First-principles data

NaCuRe2O8 in #82 by PBEsol => computed smallest direct gap 2.015 eV
PtCuAl2 in #187 by PBEsol (remark: doubtful) => mean Fermi velocity 6.654 10⁵ m/s